We ran DFT (r2SCAN) on orthorhombic Hf$_3$NZr$_6$ (Cmc2$_1$, No. 36) and found that its magnetic moment is 0.0 Bohr magnetons per atom.